First-principles data

formula, space group, case, theory, remark, ΔHf [eV/atom], observed
Co3V2B2, Cmmm, -, DFT (r2SCAN), -, -0.4, -
Pd3CoHf2Ge3, Amm2, -, hybrid DFT (HSE06), -, -0.6, -
BiAgSr, P-6m2, -, hybrid DFT (HSE06), -, -0.7, -
NaHIBr, Cm, -, r2SCAN+rVV10, -, -0.8, -
Ta6TeS3, Amm2, -, r2SCAN+D3(BJ), -, -0.7, -
Sc2RhSn, P4/mmm, -, DFT (r2SCAN), -, -0.8, -
TiVC2, P63/mmc, -, DFT (r2SCAN), -, -0.7, -
ScZn2LiO4, I-42m, -, DFT-PBEsol, -, -2.2, -
MgInGaSiO6, R3, -, MACE-MPA-0 (machine-learned potential), -, -2.3, -
AlZn4Ca5, P4/mmm, -, DFT (r2SCAN), -, -0.2, -
Sc4NiRh, C2/c, -, DFT (r2SCAN), -, -0.5, -
Ti2LaGe4, I4/mmm, -, SOGGA, -, -0.6, -
Ca[B(OH)4]2, P-1, -, r2SCAN+rVV10, -, -1.8, -
Cu3Ca2, Immm, -, DFT-PBEsol, -, -0.1, -
Hf2AsP, R3m, -, DFT (r2SCAN), -, -1.3, -
Ga3RhCa2, R-3m, -, DFT (r2SCAN), -, -0.6, -
NiRhSi2, P4mm, -, rMS-RPBEl, doubtful: it includes the strain energy of another functional's geometry, -0.6, -
Bi4Ba5, Cmce, no spin, r2SCAN+rVV10, -, -1.2, -
PaCd2Cs3O6, P-3m1, -, DFT (r2SCAN), -, -2.0, -
Nb3W2Mo3, Immm, -, DFT (r2SCAN), -, -0.1, -
Cu4Ta, I4/m, -, DFT (r2SCAN), -, 0.1, -
Pb2ZnWO6, Fm-3m, -, DFT-PBEsol, -, -1.7, -
tetragonal CsO2, I4/mmm, -, DFT-PBEsol, -, -0.9, "formation enthalpy = -286.2 kJ/mol (single crystal, 298 K)"
Sc8Si3AsTe4, R-3m, -, DFT (r2SCAN), -, -1.2, -
U2ScLi3Se6, C2/m, -, DFT (r2SCAN), -, -1.6, -
alunite (KAl3S2O14H6), -, -, r2SCAN+rVV10, -, -2.0, "formation enthalpy = -5169.8 kJ/mol, or -2.0608 eV/atom (alunite, 298 K, synthetic, almost stoichiometric)"
NpInNaCl6, P-31c, -, r2SCAN+rVV10, -, -1.9, -
Pb2CrUO6, C2/m, -, r2SCAN+U, -, -2.3, -
YLaO3, Ibca, -, DFT (r2SCAN), -, -3.7, -
AgYSeS, Cm, -, PET-OMAD-S (machine-learned potential), -, -1.3, -
Na2Si2O5, P21/c, -, DFT (r2SCAN), -, -2.7, "formation enthalpy = -2473.6 kJ/mol (monoclinic, 298 K)"
PdNiIn2, Fm-3m, -, hybrid DFT (HSE06), -, -0.4, -